DFT results

At the r2SCAN level, Ba2Gd5Sb5Te2 [I4/mmm] shows a unit cell volume of 961.5 Å³ and a number of formula units Z of 2.
According to PBE+D3, lanthanum hexaboride [Pm-3m, cubic] has a unit cell volume (Z = 1) of 70.14 Å³.
According to r2SCAN, Mg2Nb2O7 [C2/m, monoclinic] has a unit cell volume of 296.8 Å³ and a number of formula units Z of 2.
At the PBEsol level, YPtBi [F-43m] shows a volume of the unit cell (12 atoms) of 293.9 Å³ and a volume per atom of 24.49 Å³.
At the r²SCAN+U+rVV10 level, CoReCl6 [P312, trigonal] shows a unit cell volume (8 atoms) of 186.1 Å³.
At the r2SCAN level, MgAs2 [Pna21, orthorhombic] shows a unit cell volume (12 atoms) of 322.8 Å³.
At the PET-OMAD-S+D3(BJ) (machine-learned potential) level, TiS2Br2 [C2/m] shows a volume of the unit cell (Z = 4) of 429.7 Å³ and a volume per atom of 21.49 Å³.
At the rVV10 level, TaWS2Se2 [P3m1] shows a conventional cell volume (Z = 1) of 124.3 Å³.
According to r²SCAN+U, Na3Cr4O12 [C2, monoclinic] has a conventional cell volume of 547.6 Å³, a number of formula units Z of 2 and a volume per atom of 14.41 Å³.
According to r²SCAN+rVV10, Na2TiCrSe4 [P2/m] has a cell volume V of 166.8 Å³ and a number of formula units Z of 1.
According to r²SCAN+rVV10, K3Ce3PaSe8 [R-3m, rhombohedral] has a volume of the unit cell (hexagonal axes, 45 atoms) of 1480 Å³.
According to PBEsol, Zr6Al2BC [R-3m, rhombohedral] has a unit cell volume (hexagonal axes) of 1115 Å³ and a number of atoms in the cell of 60.
At the r²SCAN+D3(BJ) level, SnI3 [C2/m, monoclinic] shows a unit cell volume (16 atoms) of 780.4 Å³ and a volume per atom of 48.77 Å³.
At the rev-vdW-DF2 level, SnPtSe4 [P2/m, monoclinic] shows a unit cell volume (Z = 1) of 143.7 Å³.
According to SevenNet-l3i5 (machine-learned potential), Mg2STe [R3m, rhombohedral] has a unit cell volume (hexagonal axes) of 1022 Å³ and a number of formula units Z of 9.
According to PBEsol, GaPOSe2S [P1] has a cell volume V (Z = 1) of 133.7 Å³.
At the r2SCAN level, H-phase Ti2AlC shows a volume of the unit cell (Z = 2) of 111.3 Å³.
According to AM05, LaCuSi2 [R-3m, rhombohedral] has a volume of the conventional unit cell (hexagonal axes, Z = 3) of 222.0 Å³.
According to r2SCAN, SrScPt2Zn [I-4m2] has a volume of the conventional unit cell (Z = 2) of 211.9 Å³.
At the r2SCAN level, Pb4Re6O19 [I23, cubic] shows a unit cell volume of 792.3 Å³ and a number of formula units Z of 2.
At the r2SCAN level, Sc2Al2Sn [P4/mbm, tetragonal] shows a conventional cell volume of 206.7 Å³ and a number of atoms in the cell of 10.
According to PBE, barium aluminum tantalate [Fm-3m, cubic] has a unit cell volume of 518.0 Å³, a number of atoms in the cell of 40 and a volume per atom of 12.95 Å³.
At the r2SCAN level, W2ReSi [P4/nmm, tetragonal] shows a unit cell volume of 117.3 Å³ and a number of formula units Z of 2.
At the PET-OMAD-S (machine-learned potential) level, PbHgSTe [P4/mmm, tetragonal] shows a unit cell volume of 107.8 Å³ and a number of atoms in the cell of 4.
According to PBEsol, Ti3CoIr2Al6 [Cmmm, orthorhombic] has a unit-cell volume (24 atoms) of 344.1 Å³.
At the r2SCAN level, Rb2AgAsF6 [Fm-3m] shows a unit cell volume (Z = 4) of 696.8 Å³.
According to PBE+D3(BJ), Ca2BeF6 [Immm, orthorhombic] has a unit cell volume of 215.8 Å³ and a number of atoms in the cell of 18.
At the rev-vdW-DF2 level, tricobalt tetraselenide [C2/m, monoclinic] shows a cell volume of 222.5 Å³ and a number of atoms in the cell of 14.
According to HSE06, Cd2Zn2SeTe3 [P-4m2, tetragonal] has a unit cell volume of 243.5 Å³ and a number of atoms in the cell of 8.
At the r2SCAN level, V6N [P-31m] shows a unit cell volume (Z = 1) of 86.63 Å³.
According to MACE-MPA-0+D3(BJ) (machine-learned potential), BaCaTiSnO6 [I-4, tetragonal] has a unit cell volume (20 atoms) of 255.6 Å³ and a volume per atom of 12.78 Å³.
At the r²SCAN+U level, SrCu2F6 [C2/m, monoclinic] shows a conventional cell volume of 256.1 Å³, a number of atoms in the cell of 18 and a volume per atom of 14.23 Å³.